crystal, space group, theory, work of adhesion W_ad on Cu(001) (r2SCAN) [J/m²], r²SCAN-calculated excess energy per unit area of the interface with Cu(001) [J/m²], adhesion-to-cohesion ratio for contact with copper (001) at the r²SCAN level
TiIr3Al2, "P4/mmm, No. 123", r2SCAN, 3.05, 0.77, 0.87